DFT results

compound & symmetry & method & result \\
\hline
CrPdAs & Pnma & DFT-PBEsol & cell volume V (12 atoms) 177.7 Å³; volume per atom 14.81 Å³ \\
BaSi2 & R-3m & DFT (r2SCAN) & unit cell volume (hexagonal axes, 9 atoms) 247.4 Å³ \\
TaBiAs2O10 & Pm & DFT-PBE & cell volume V 189.1 Å³; number of formula units Z 1 \\
yttrium scandium indium nitride (Y3Sc2InN6) & Pmm2 & DFT-PBEsol & unit cell volume (12 atoms) 155.8 Å³ \\
Na2TlInCl4 & P2/m & DFT (LDA) & cell volume V 199.9 Å³; number of atoms in the cell 8 \\
Li3TaO4 & Pmn21 & DFT (r2SCAN) & unit cell volume (Z = 2) 178.7 Å³ \\
Li2IBr & R-3m & r²SCAN+rVV10 & volume of the unit cell (hexagonal axes) 281.4 Å³; number of formula units Z 3; volume per atom 23.45 Å³ \\
YTa4C5 & I4/m & DFT (r2SCAN) & cell volume V 236.2 Å³; number of formula units Z 2 \\